crystal; space group; case; theory; remark; result
hafnia (HfO2); -; Ar_i migration, polar orthorhombic, q = 0; r²SCAN; this method missed its lab check; migration energy along the [1 0 0] direction 1.58 eV
monoclinic AuGeAs; #5; -; r²SCAN; -; "single-crystal elastic constant C11 79.7 GPa; single-crystal elastic constant C12 52.4 GPa; single-crystal elastic constant C13 67.8 GPa; single-crystal elastic constant C22 208 GPa; single-crystal elastic constant C23 64.7 GPa; single-crystal elastic constant C33 152 GPa"
orthorhombic indium gallium magnesium oxide InGaMgO4; #74; -; HSE; -; "calculated minimum vertical band gap 3.913 eV; direction-averaged hole mass mh (harmonic mean) 1.323 mₑ"
orthorhombic strontium copper iron oxide Sr3CuFe2O8; #47; -; r²SCAN; -; net magnetic moment μ 0.00 μB/atom